## Ag5InO4 (P2/m)
SevenNet-l3i5 (machine-learned potential) results
remark: doubtful: it relaxed to a cell whose proportions differ from the given one's by over 8%
unit cell volume (Z = 1): 147.3 Å³
volume per atom: 14.73 Å³

## fluorite-type SnO2 (Fm-3m)
PET-OMAD-S (machine-learned potential) results
unit-cell volume (12 atoms): 131.4 Å³

## Au3SbSe4 (I-42m)
r2SCAN+SOC results
unit-cell volume: 429.2 Å³
number of atoms in the cell: 16

## Li3Ni7O11Ti (P1)
r²SCAN results
cell volume V: 192.5 Å³
number of atoms in the cell: 22

## K2AgS8O26 (P-1)
r²SCAN results
unit cell volume: 550.2 Å³
number of atoms in the cell: 37
volume per atom: 14.87 Å³

## N2SiZn (R-3m)
GGA-PBEsol results
unit-cell volume (hexagonal axes): 102.8 Å³
number of atoms in the cell: 12
volume per atom: 8.562 Å³

## Co5Na2O10 (C2/m)
r2SCAN+U results
unit cell volume (34 atoms): 377.4 Å³

## AlBe2CuS4 (I-4)
r²SCAN results
unit cell volume (16 atoms): 260.3 Å³

## Au (Fm-3m)
RPBE+D3 results
unit cell volume: 73.61 Å³
number of atoms in the cell: 4

## Ruddlesden-Popper O4Sr2Ti
PET-OMAD-S (machine-learned potential) results
volume of the conventional unit cell: 187.1 Å³
number of atoms in the cell: 14

## defect chalcopyrite CdIn2Te4 (I-4)
r²SCAN results
conventional cell volume: 509.2 Å³
number of atoms in the cell: 14

## Al3ClK2O12Si3Tl2 (P23)
r²SCAN results
unit cell volume: 813.7 Å³
number of atoms in the cell: 46